| Formula | Symmetry | Method | Result |
|---|---|---|---|
| Zr3Ni2RuGa3 | P-62m | r2SCAN | intraband plasma frequency 2.44 eV; rms band velocity at the Fermi level 3.56 ×10⁵ m/s; λ × ρ0 30.7 ×10⁻¹⁶ Ω m²; lowest Drude plasma frequency 1.66 eV; ħω_p (max) 3.53 eV; ρλ product along the best axis 15.6 ×10⁻¹⁶ Ω m² |
| intermetallic Mn5Rh | Cmmm | r2SCAN | intraband plasma frequency 3.45 eV; rms band velocity at the Fermi level 3.41 ×10⁵ m/s; λ × ρ0 16.4 ×10⁻¹⁶ Ω m²; lowest Drude plasma frequency 2.39 eV; ħω_p (max) 4.03 eV; ρλ product along the best axis 12.6 ×10⁻¹⁶ Ω m² |
| intermetallic Ca2Pt2Zn3Ga | Cm | r2SCAN | intraband plasma frequency 4.44 eV; rms band velocity at the Fermi level 5.76 ×10⁵ m/s; λ × ρ0 16.0 ×10⁻¹⁶ Ω m²; lowest Drude plasma frequency 2.51 eV; ħω_p (max) 5.19 eV; ρλ product along the best axis 10.8 ×10⁻¹⁶ Ω m² |
| intermetallic Fe2RhIr | P4/mmm | r2SCAN | intraband plasma frequency 1.96 eV; rms band velocity at the Fermi level 2.88 ×10⁵ m/s; λ × ρ0 43.1 ×10⁻¹⁶ Ω m²; lowest Drude plasma frequency 1.92 eV; ħω_p (max) 2.04 eV; ρλ product along the best axis 38.7 ×10⁻¹⁶ Ω m² |
| intermetallic MnCoSn | Pmmn | r2SCAN | intraband plasma frequency 2.45 eV; rms band velocity at the Fermi level 3.03 ×10⁵ m/s; λ × ρ0 27.2 ×10⁻¹⁶ Ω m²; lowest Drude plasma frequency 1.28 eV; ħω_p (max) 3.48 eV; ρλ product along the best axis 14.2 ×10⁻¹⁶ Ω m² |
| ordered Sr0.5Ca0.5Mg2 | F-43m | r2SCAN | intraband plasma frequency 4.68 eV; rms band velocity at the Fermi level 5.71 ×10⁵ m/s; λ × ρ0 14.6 ×10⁻¹⁶ Ω m² |
| intermetallic Ag4AuIn | Cmmm | r2SCAN | intraband plasma frequency 7.95 eV; rms band velocity at the Fermi level 12.8 ×10⁵ m/s; λ × ρ0 10.3 ×10⁻¹⁶ Ω m²; lowest Drude plasma frequency 7.45 eV; ħω_p (max) 8.33 eV; ρλ product along the best axis 9.36 ×10⁻¹⁶ Ω m² |
| Ca3PdSi3 (calcium palladium silicide) | C2/m | r2SCAN | intraband plasma frequency 2.72 eV; rms band velocity at the Fermi level 4.44 ×10⁵ m/s; λ × ρ0 30.6 ×10⁻¹⁶ Ω m²; lowest Drude plasma frequency 1.81 eV; ħω_p (max) 3.66 eV; ρλ product along the best axis 18.1 ×10⁻¹⁶ Ω m² |